Calculated properties

Formula & Space group & System & Functional & Remark & Result \\
\hline
tetragonal Ag$_2$CdSiTe$_4$ & I$\bar{4}$2m, tetragonal & H at an interstitial site, growth conditions most conducive to defect formation & r²SCAN+rVV10 with HSE06 band edges & - & defect formation energy ΔH$_D$,q (q = +1, E$_F$ = E$_V$) 1.19 eV; defect formation energy ΔH$_D$,q (q = -1, E$_F$ = E$_V$) 2.10 eV \\
monoclinic PbZn$_4$Te$_2$Se$_3$ & Cm, monoclinic & - & PET-MAD-S 1.6 (machine-learned potential) & - & lowest optical phonon frequency at Γ (imaginary shown as negative) 34.96 cm^-1 \\
Ti4ON & I41md & - & r2SCAN & - & avg. Im ε$_{inter}$ for λ from 800 to 2500 nm 26 \\
Fm-3m Al(100) on C2221 BaNb2O6(021) & - & - & r²SCAN+rVV10 with HSE06 band edges & this method failed a lab check: a barrier's change between two metals on one substrate & Schottky barrier to the conduction band 0.27 eV; Schottky barrier to the valence band 4.08 eV \\
cubic Ir$_7$Zn & Fm$\bar{3}$m, cubic & - & rMS-RPBEl & doubtful & density of states N(E) averaged over approximately E$_F$ ± 0.2 eV 0.743 states/eV per atom \\
cubic carbon & Fd$\bar{3}$m, cubic & W at an interstitial site & r²SCAN with HSE06 band edges & - & (0/2+) charge transition level above the VBM 1.05 eV; (0/2+) charge transition level below the CBM 4.26 eV; acceptor ionization energy (-/0) 3.82 eV; (-/0) charge transition level below the CBM 1.49 eV; (2-/-) charge transition level above the VBM 4.74 eV; (2-/-) charge transition level below the CBM 0.57 eV \\
spinel zinc indate & - & - & r2SCAN & - & κ$_{lat}$ along the a axis at room temperature from the phonon Boltzmann equation in r2SCAN 18.20 W/mK; b-axis lattice thermal conductivity at room temperature from the Boltzmann transport equation with r2SCAN 18.20 W/mK; phonon thermal conductivity along the c axis at room temperature from r2SCAN Boltzmann transport calculations 18.20 W/mK; κ-weighted median phonon MFP (r2SCAN, BTE, 300 K) 123.2 nm; mean κ$_{lat}$ at room temperature with no phonon–isotope scattering (r2SCAN phonon BTE) 18.40 W/mK; fractional four-phonon contribution to the inverse lifetime of heat-carrying phonons at room temperature from Boltzmann transport theory at the r2SCAN level 5.4 % \\
SrIr & Cmcm & - & r2SCAN & - & average Sr Bader charge 1.33 e; average Ir Bader charge -1.33 e \\